{"compound": "LaTaTeO6", "space_group": "P321", "method": "r2SCAN meta-GGA", "net moment [μB/formula unit]": 0.00}